Simulation summary

Calculations on TaW4Ir5 in P4/mmm with r2SCAN yield a V/N of 15.1 Å³/atom. Calculations on Ag₂MgGeTe₄ in No. 121 with r2SCAN+rVV10 yield a V/N of 31.4 Å³/atom.